DFT results

- GaZnLiF6 in P42nm: r2SCAN meta-GGA quadrupole coupling size (Zn) 4.99 MHz, highest NQR line (Zn) 1.50 MHz, field gradient Vzz (Ga) -1.60 ×10²¹ V/m², field gradient's asymmetry (Ga) 0.90, quadrupole coupling size (Ga) 6.62 MHz, highest NQR line (Ga) 3.73 MHz
- Ta3Mo5 in I4mm, (100) surface, 9.0 Å film: r²SCAN+SOC (remark: doubtful: it includes the strain energy of another functional's geometry) surface energy 2.96 J/m2